{"formula": "CaRh5P2", "sg": "Immm", "xc": "r2SCAN", "bulk modulus B0 [GPa]": 179}
{"formula": "C54H58Ge2", "sg": "P-1", "xc": "PET-OMAD-S+D3(BJ) (machine-learned potential)", "remark": "doubtful: the cell is unstable against strain in DFT", "bulk modulus B0 [GPa]": 10}